rhombohedral WTaNaKO6 [R3m] by PBEsol → volume 12 Å3/atom
monoclinic C12H15BrN2O2 [P21/m] by r²SCAN+rVV10 → 46 component of the elastic stiffness tensor in Voigt notation -0.4 GPa
tetragonal MgCa2 [P4/mmm] by r²SCAN → N_3d(EF) of Ca in states/(eV·Ca atom) 0.84
C10H13BrO4S [P-1] by HSE06 → calculated band gap 4.9 eV
monoclinic Bi2BaB4O10 [P21/c], oxygen monovacancy (VO), 4e site (0.44, 0.12, 0.41) by r²SCAN with HSE06 band edges (remark: further charges may be stable) → E_ZPL (hole capture, initial charge +1) 2.63 eV, relaxation energy for hole capture in charge state +1 1.53 eV, ⟨ħω⟩ (h⁺ capture, initial q = +1) 39 meV, classical barrier ΔEb for non-radiative hole capture in the +1 charge state 0.20 eV, PL peak position for radiative hole capture by the +1 charge state 1.10 eV, luminescence band width at 300 K for capture of a hole by the defect with charge +1 0.72 eV
TiAl2 [Cmmm] by r²SCAN → vibrational Helmholtz free energy at 50 K 49 meV per atom, vibrational Helmholtz free energy at 100 K 48 meV per atom, vibrational Helmholtz free energy at 200 K 39 meV per atom, vibrational Helmholtz free energy at 298 K 21 meV per atom, vibrational Helmholtz free energy at 600 K -75 meV per atom, vibrational Helmholtz free energy at 1000 K -259 meV per atom
tetragonal PdCoP [P4/nmm] by r²SCAN → reflectance dip wavelength 430 nm, reflectance at the dip minimum 38 %
monoclinic CrPSe4 [C2/m] by r²SCAN+rVV10 → 44 component of the elastic stiffness tensor in Voigt notation 8.7 GPa, 55 component of the elastic stiffness tensor in Voigt notation 12.2 GPa, 66 component of the elastic stiffness tensor in Voigt notation 43.4 GPa, 15 component of the elastic stiffness tensor in Voigt notation 1.0 GPa, 25 component of the elastic stiffness tensor in Voigt notation 4.5 GPa, 35 component of the elastic stiffness tensor in Voigt notation -2.1 GPa
V2Ru3Si2 [R3m] by r²SCAN → CIELAB lightness L* 81, redness (a*) 1, b* 0.00, C* 1
litidionite (CuNaKSi4O10), (0 1 -1) facet, outermost layer a half layer of O, subsurface Si, O, a half layer of O and O, from the bulk band edges by HSE06 → surface ionization potential (IP) 7.2 eV
rutile SnO2 [P42/mnm], Nb on Sn's site next to Sb on Sn's site by HSE06 → association energy for Fermi energy at the valence band edge (energy released on pairing) -0.30 eV, association energy for Fermi energy at mid-gap (energy released on pairing) -0.30 eV, association energy for Fermi energy at the conduction band edge (energy released on pairing) -0.23 eV, association energy for neutral pair from neutral constituents (energy released on pairing) -0.23 eV
monoclinic Ir7Ru3 [C2/m] by G₀W₀@r²SCAN → excited-electron lifetime at 2 eV from one-shot GW 4.2 fs, mean free path for inelastic scattering of 2 eV electrons at the G0W0 level 3.7 nm, mean free path for inelastic scattering of 5 eV electrons at the G0W0 level 2.1 nm, G0W0 hole lifetime at 2 eV 5.1 fs, inelastic mean free path (IMFP) of 2 eV holes from G₀W₀ 3.0 nm